| formula | space group | method | result |
|---|---|---|---|
| monoclinic Ge2SSeTe2 | C2 | DFT-PBEsol | volume of the unit cell 347.2 Å³; number of atoms in the cell 12 |
| hexagonal Bi2TcZr3Hf3 | P-62m | DFT-r2SCAN | volume of the unit cell (Z = 1) 201.2 Å³ |
| tetragonal CuPdPtHf | I-4m2 | AM05 | volume of the unit cell 119.8 Å³; number of atoms in the cell 8 |
| orthorhombic InCu2Ag | Ama2 | DFT-r2SCAN | volume of the unit cell (16 atoms) 246.9 Å³ |
| hexagonal HgKAs | P63/mmc | DFT-PBEsol | volume of the unit cell (Z = 2) 177.2 Å³ |
| MnRhCoGa | F-43m | DFT-r2SCAN | volume of the unit cell 204.0 Å³; number of atoms in the cell 16; volume per atom 12.75 Å³ |
| tetragonal Pd2Ge | P4/nmm | DFT-PBEsol | volume of the unit cell 90.95 Å³; number of formula units Z 2 |
| orthorhombic Al4InSbAs4 | Imm2 | DFT-PBEsol | volume of the unit cell (20 atoms) 500.7 Å³ |
| orthorhombic Ga8Ir3Dy3 | Immm | DFT-r2SCAN | volume of the unit cell (28 atoms) 499.0 Å³ |
| rhombohedral AlSiS | R-3m | PET-OMAD-S+D3(BJ) (machine-learned potential) | volume of the unit cell (hexagonal axes) 365.6 Å³; number of atoms in the cell 18 |
| tetragonal Sn3PdRh4La2 | P-4m2 | DFT-r2SCAN | volume of the unit cell (10 atoms) 210.2 Å³; volume per atom 21.02 Å³ |
| Ba3Ho2P4S16 | Pbcn | vdW-DF3-opt2 | volume of the unit cell 2424 Å³; number of formula units Z 4; volume per atom 24.24 Å³ |
| La6RuIr2 | P21/c | DFT-r2SCAN | volume of the unit cell (18 atoms) 555.1 Å³ |
| monoclinic Co6Ra7O19 | C2/m | DFT-r2SCAN | volume of the unit cell 891.5 Å³; number of atoms in the cell 64 |
| cubic antiperovskite InMn3C | - | SevenNet-0 (machine-learned potential) | volume of the unit cell 61.57 Å³; number of formula units Z 1 |
| InGa4Sb2As3 | R3m | DFT-PBEsol | volume of the unit cell (hexagonal axes) 783.6 Å³; number of formula units Z 3 |
| HfSn3S8 | P-4m2 | PBE+D3(BJ) | volume of the unit cell 265.1 Å³; number of formula units Z 1 |
| orthorhombic GaCa2Si3 | Imm2 | DFT-r2SCAN | volume of the unit cell 248.3 Å³; number of atoms in the cell 12; volume per atom 20.69 Å³ |
| Ag2ZnPbTe4 | I-42m | r²SCAN+SOC | volume of the unit cell 528.4 Å³; number of atoms in the cell 16 |
| rock-salt ScN | Fm-3m | PET-MAD-S 1.6 (machine-learned potential) | volume of the unit cell 89.83 Å³; number of atoms in the cell 8; volume per atom 11.23 Å³ |
| N2S3O·H2O | P1 | r²SCAN+D4 | volume of the unit cell (9 atoms) 129.4 Å³ |
| tetragonal OsW2 | P42/mnm | DFT-r2SCAN | volume of the unit cell (Z = 10) 462.0 Å³ |
| NaInUCl6 | P-31c | r²SCAN+U | volume of the unit cell 584.6 Å³; number of atoms in the cell 18 |
| orthorhombic CISb | Pmmn | HSE06+D3 | volume of the unit cell 254.7 Å³; number of formula units Z 2; volume per atom 42.46 Å³ |